DFT results

We ran Boltzmann equation in r²SCAN+rVV10 on Ga2MgAs2S4 (space group P-3m1) (temperature: 300) and found that its mean lattice thermal conductivity at 300 K by the Boltzmann equation in r2SCAN is 18.64 W/(m K), its lattice thermal conductivity in its worst direction at 300 K by the Boltzmann equation in r2SCAN is 0.76 W/(m K), its ratio of the lattice thermal conductivity in r2SCAN with dispersion forces at 300 K in the best direction to that in the worst is 36.1, its mean width of the phonons, as a share of their frequency, in r2SCAN with dispersion forces at 300 K is 0.9 % and its share of the lattice thermal conductivity that is tunnelling between modes at 300 K by the Boltzmann equation in r2SCAN is 1 %.

We ran Boltzmann equation in r²SCAN on ordered K0.75Na0.25Ge (space group Cmcm) (temperature: 300) and found that its mean lattice thermal conductivity at 300 K by the Boltzmann equation in r2SCAN is 0.36 W/(m K).

When ordered Ge0.5Si2.5P2 (space group C2/m) (temperature: 300) is calculated with Boltzmann equation in r²SCAN, the mean lattice thermal conductivity at 300 K by the Boltzmann equation in r2SCAN is 33.96 W/(m K).

When CaPdF4 (calcium palladium fluoride) (space group I4/mcm) is calculated with Boltzmann equation in r²SCAN, the mean lattice thermal conductivity at 300 K by the Boltzmann equation in r2SCAN is 6.10 W/(m K).

When marcasite-type OsP2 (temperature: 300) is calculated with Boltzmann equation in r²SCAN, the mean lattice thermal conductivity at 300 K by the Boltzmann equation in r2SCAN is 39.09 W/(m K).

When K2GaSb2 (potassium gallium antimonide) (space group Pnma) (temperature: 300) is calculated with Boltzmann equation in r²SCAN+rVV10, the mean lattice thermal conductivity at 300 K by the Boltzmann equation in r2SCAN is 0.45 W/(m K), the lattice thermal conductivity in its worst direction at 300 K by the Boltzmann equation in r2SCAN is 0.42 W/(m K), the ratio of the best direction's lattice thermal conductivity to the worst's at 300 K by the Boltzmann equation in r2SCAN is 1.13, the mean width of the phonons, as a share of their frequency, in r2SCAN with dispersion forces at 300 K is 3.3 % and the share of the lattice thermal conductivity that is tunnelling between modes in r2SCAN with dispersion forces at 300 K is 22 %.

Experiment gives V2O5 (Pmmn) a thermal conductivity of 4.4 W/(m K) (298 K). When V2O5 (vanadium oxide) (space group C2/m) (temperature: 300) is calculated with Boltzmann equation in r²SCAN+rVV10, the mean lattice thermal conductivity at 300 K by the Boltzmann equation in r2SCAN is 4.39 W/(m K).

We ran Boltzmann equation in r²SCAN on Rb4UO5 (rubidium uranium oxide) (space group I4) (temperature: 300) and found that its mean lattice thermal conductivity at 300 K by the Boltzmann equation in r2SCAN is 1.80 W/(m K).

We ran Boltzmann equation in r²SCAN on SrRh2O4 (strontium rhodium oxide) (space group Pmmn) (temperature: 300, grain: 20) and found that its mean lattice thermal conductivity at 300 K by the Boltzmann equation in r2SCAN is 23.27 W/(m K), its lattice thermal conductivity in its worst direction at 300 K by the Boltzmann equation in r2SCAN is 8.23 W/(m K), its ratio of the best direction's lattice thermal conductivity to the worst's at 300 K by the Boltzmann equation in r2SCAN is 4.47, its mean width of the phonons, as a share of their frequency, at 300 K by the Boltzmann equation in r2SCAN is 0.7 %, its share of the lattice thermal conductivity that is tunnelling between modes at 300 K by the Boltzmann equation in r2SCAN is 1 % and its lattice thermal conductivity in r2SCAN at 300 K in grains of 20 nm is 8.3 W/(m K).

We ran Boltzmann equation in r²SCAN on LaCoN3 (lanthanum cobalt nitride) (space group C2/m) (temperature: 300, grain: 50) and found that its mean lattice thermal conductivity at 300 K by the Boltzmann equation in r2SCAN is 3.06 W/(m K) and its lattice thermal conductivity in r2SCAN at 300 K in grains of 50 nm is 1.9 W/(m K).

When orthorhombic CoYO3 (temperature: 300) is calculated with Boltzmann equation in r²SCAN, the mean lattice thermal conductivity at 300 K by the Boltzmann equation in r2SCAN is 10.34 W/(m K), the lattice thermal conductivity in r2SCAN at 300 K in the worst direction is 10.31 W/(m K), the ratio of the lattice thermal conductivity in r2SCAN at 300 K in the best direction to that in the worst is 1.0, the mean width of the phonons, as a share of their frequency, in r2SCAN at 300 K is 1.2 % and the share of the lattice thermal conductivity that is tunnelling between modes at 300 K by the Boltzmann equation in r2SCAN is 4 %.

We ran Boltzmann equation in r²SCAN on double perovskite YSr2SbO6 and found that its mean lattice thermal conductivity at 300 K by the Boltzmann equation in r2SCAN is 3.38 W/(m K).